DFT results

beta-ZrNBr by r2SCAN+D3(BJ) => volume of the conventional unit cell (hexagonal axes, Z = 6) 336.2 Å³
Li$_4$Co$_3$Mn(PO$_4$)$_4$ in Pm by r2SCAN+U => volume of the unit cell 288.1 Å³, number of atoms in the cell 28
In6PAs5 in P-4m2 by GFN1-xTB (tight binding) => unit-cell volume (Z = 1) 334.0 Å³
Be$_2$GeSiAsP$_3$ in P1 by PBEsol => unit cell volume 140.2 Å³, number of formula units Z 1
Pd$_2$Si in Pnnm by PBEsol => unit cell volume (6 atoms) 86.90 Å³
NiIr$_2$ in Immm by BEEF-vdW => cell volume 81.06 Å³, number of atoms in the cell 6
Ti$_3$Cd$_2$ in I4/mmm by r2SCAN => unit cell volume 184.7 Å³, number of atoms in the cell 10, volume per atom 18.47 Å³
VPO5 in P4/nmm by r2SCAN+D3(BJ) => cell volume V 160.2 Å³, number of formula units Z 2, volume per atom 11.45 Å³
cubic perovskite CaZrO$_3$ by revPBE => volume of the conventional unit cell (5 atoms) 71.51 Å³
Mg4Te3O in P-43m by r2SCAN => unit cell volume (Z = 1) 210.6 Å³
CsMnH$_3$ in Pm-3m by PBEsol => cell volume (5 atoms) 69.49 Å³
CuPb$_4$Se$_4$S$_4$ in R3m by RPBE => unit cell volume (hexagonal axes, Z = 3) 1171 Å³
CoMn$_2$SnO$_6$ in R3 by BLYP => unit cell volume (hexagonal axes) 336.3 Å³, number of atoms in the cell 30, volume per atom 11.21 Å³
NbWO$_4$ in Cmmm by PBE => volume of the conventional unit cell (12 atoms) 139.4 Å³, volume per atom 11.62 Å³
Al$_6$P$_2$NAs$_3$ in P31m by r2SCAN => unit cell volume 232.9 Å³, number of atoms in the cell 12
ZnFeO$_2$ in Pmc2$_1$ by r2SCAN+U => cell volume 97.44 Å³, number of atoms in the cell 8, volume per atom 12.18 Å³
SrCu$_3$Ga in I4mm by PBEsol => unit-cell volume (10 atoms) 177.0 Å³, volume per atom 17.70 Å³
Co5Pd3 in Amm2 by PBEsol => unit cell volume (Z = 2) 194.2 Å³
AuCoS$_2$ in R-3m by r2SCAN => unit cell volume (hexagonal axes, 12 atoms) 201.9 Å³
In$_5$PAs$_2$Sb$_2$ in C2/m by PET-MAD-S 1.6 (machine-learned potential) => unit-cell volume (20 atoms) 492.7 Å³
Zr$_4$Co$_4$Ge$_7$ in I4/mmm by r2SCAN => volume of the conventional unit cell 908.4 Å³, number of atoms in the cell 60
Cu$_{17}$S$_8$ in P2 by r2SCAN => cell volume (25 atoms) 360.5 Å³
cubic Laves phase LaIr$_2$ by HSE06 => cell volume 450.5 Å³, number of formula units Z 8
WMoGeSi$_3$ in P4mm by r2SCAN => unit cell volume 82.86 Å³, number of formula units Z 1
Cs$_4$KNiO$_4$ in Pbca by r2SCAN+U => conventional cell volume 2050 Å³, number of atoms in the cell 80, volume per atom 25.63 Å³
GeSnO$_2$ in P2$_1$/m by PBEsol => cell volume (8 atoms) 125.0 Å³, volume per atom 15.63 Å³
ZrTiBSe in R3m by r2SCAN => unit-cell volume (hexagonal axes) 191.5 Å³, number of formula units Z 3
Mg$_5$SeS$_3$Te in Cm by PBEsol => volume of the unit cell 392.9 Å³, number of formula units Z 2
Sr2CrNbO6 in Fm-3m by r2SCAN+U => unit-cell volume (40 atoms) 490.8 Å³
PtTe2 in P-3m1 by LDA => unit-cell volume 70.31 Å³, number of atoms in the cell 3
SrFe$_4$Si$_6$ in I-42m by r2SCAN => unit cell volume 318.3 Å³, number of atoms in the cell 22
cubic BaCl$_2$ by LDA => conventional cell volume (12 atoms) 364.3 Å³